Simulation summary

Compound  Symmetry  Functional  Result
trigonal Ba3CdO9Sb2  P-3m1, No. 164  r²SCAN  basal-plane hole effective mass 1.9 m0; c-axis hole mass m_h,c 4.6 m0
monoclinic CrFeO5Y  P21/c, No. 14  r²SCAN+U  elastic constant C44 77.1 GPa; elastic constant C55 81.9 GPa; elastic constant C66 83.2 GPa; elastic constant C15 0.7 GPa; elastic constant C25 -4.1 GPa; elastic constant C35 5.6 GPa
rhombohedral La4ScSe8Y3  R-3m, No. 166  r²SCAN+rVV10  selenium 4p occupation number per atom 4.5; band center ε_4p − E_F of occupied Se states -4.83 eV
monoclinic chromium(III) tetraphosphate  P21/c, No. 14  r²SCAN+U  volume dependence of the magnetic moment, ∂ln m/∂ln V 0.03; hydrostatic bulk modulus 68.9 GPa